DFT results

| crystal | symmetry | method | result |
|---|---|---|---|
| TiNAt | Pmmn | PET-MAD-S 1.6+D3(BJ) (machine-learned potential) | volume of the conventional unit cell 127.8 Å³; number of atoms in the cell 6 |
| NaCl-type SrO | - | rigid-ion Morse (force field) | unit cell volume 136.2 Å³; number of atoms in the cell 8; volume per atom 17.03 Å³ |
| Cd2AsCl2 | P21/c | r2SCAN+rVV10 | volume of the unit cell (20 atoms) 509.6 Å³ |
| LaGdTi<sub>2</sub>O<sub>7</sub> | P2<sub>1</sub> | r2SCAN+U | unit cell volume 544.3 Å³; number of formula units Z 4; volume per atom 12.37 Å³ |